With DFT (r2SCAN), we obtain for CaCuO2 (Cmmm, No. 65) (uniaxially strained by +1% along [001]) a maximum distance from O to its first-shell neighbors of 1.950 angstrom and a mean transverse strain ε_trans of -0.068 %.